First-principles data

rev-vdW-DF2 run on TiPt3S3Te4Se [Cm] finished: cell volume V (24 atoms) = 546.9 Å³